Within DFT (LDA), rock-salt tantalum(IV) carbide is found to have a volume of the conventional unit cell (Z = 4) of 86.00 Å³. GaTi2Hf [P4/mmm] was studied in DFT (LDA), where its unit-cell volume (4 atoms) equals 65.31 Å³. Within BEEF-vdW, RhCoZr2 [Cmmm] is found to have a volume of the conventional unit cell of 273.6 Å³ and a number of atoms in the cell of 16. Zn6PdMg2 [C2/m] was studied in DFT (r2SCAN), where its volume of the conventional unit cell (Z = 2) equals 290.7 Å³. VTa2N3 [P-62c] was studied in DFT (LDA), where its cell volume V (12 atoms) equals 124.6 Å³. Within DFT (LDA), La2FeHfS6 [Fm-3m] is found to have a unit cell volume (40 atoms) of 768.9 Å³. Within DFT (PBEsol), Al3Zr5 [I4/mcm] is found to have a unit cell volume (Z = 4) of 641.5 Å³. Within HSE12+SOC, ZnPtVLi [F-43m] is found to have a volume of the unit cell of 211.5 Å³ and a number of atoms in the cell of 16. Within CHGNet 0.3.0 (machine-learned potential), VBi2SbO8 [I-4] is found to have a volume of the conventional unit cell of 326.6 Å³ and a number of formula units Z of 2. scandium orthoaluminate [Cmc2_1] was studied in DFT (r2SCAN), where its cell volume V (20 atoms) equals 238.2 Å³. Within TPSS, Zr2RuVN4 [P3m1] is found to have a cell volume V (8 atoms) of 86.59 Å³ and a volume per atom of 10.82 Å³. Within DFT (PBE), Sn5Ge2Si5 [P3m1] is found to have a volume of the unit cell of 331.4 Å³ and a number of atoms in the cell of 12. Nb7Co6 [R-3m] was studied in DFT (PBE), where its cell volume (hexagonal axes) equals 558.3 Å³ and its number of formula units Z equals 3. Within HSEsol, Be2ZnCdTe4 [Pc] is found to have a volume of the unit cell of 415.1 Å³ and a number of atoms in the cell of 16. Within PET-OMat-S (machine-learned potential), Ti2RuNiAl2 [P-6m2] is found to have a volume of the conventional unit cell (6 atoms) of 87.17 Å³. Within DFT (r2SCAN), Ta2Zr9C10O2 [P-3m1] is found to have a cell volume (Z = 1) of 287.5 Å³.